Simulation summary

crystal	symmetry	experiment	theory	result
InGa3As4	P-43m	-	r2SCAN	G 41 GPa; tensile modulus 102 GPa
Sc2SnO2	I4/mmm	-	r2SCAN	G 32.9 GPa; tensile modulus 86.8 GPa; Poisson's ratio (μ) 0.32; density 4.68 g/cm^3; bulk modulus −V(∂P/∂V) 78.1 GPa; A^U 4.7
chalcopyrite BeSiN2	I-42d	BeSiN2 (wurtzite, P63mc): density 3.12 g/cm³ (pycnometric)	r2SCAN	G 188 GPa; tensile modulus 447 GPa; Poisson's ratio (μ) 0.19; density 3.25 g/cm^3; bulk modulus −V(∂P/∂V) 238 GPa; A^U 0.67
Na2Zr(OH)6	R3	-	r2SCAN+rVV10	G 21 GPa; tensile modulus 52 GPa